First-principles data

With r2SCAN+rVV10, we obtain for ordered Ba₀.₂₅Ca₀.₇₅Br₂ [R3̄m] a geometric thickness of one layer (without vdW radii) of 3.16 angstrom, a monolayer strain on release from the crystal of -1.2 %, a center-to-center distance between adjacent layers in the bulk of 6.02 angstrom and a minimum interlayer atom–atom distance of 3.81 angstrom. Calculations on PtSrBa₂ [Cmmm] with r2SCAN+rVV10 yield a geometric thickness of one layer (without vdW radii) of 4.17 angstrom, a center-to-center distance between adjacent layers in the bulk of 7.06 angstrom and a minimum interlayer atom–atom distance of 4.22 angstrom. Calculations on MnH₂C₆O₄S [C2/c] with r2SCAN+rVV10 yield a geometric thickness of one layer (without vdW radii) of 11.16 angstrom, a center-to-center distance between adjacent layers in the bulk of 13.13 angstrom and a minimum interlayer atom–atom distance of 3.19 angstrom. Calculations on Ga2Se5 [C2/m] with r2SCAN+rVV10 yield a geometric thickness of one layer (without vdW radii) of 3.52 angstrom, a center-to-center distance between adjacent layers in the bulk of 6.18 angstrom and a minimum interlayer atom–atom distance of 3.71 angstrom.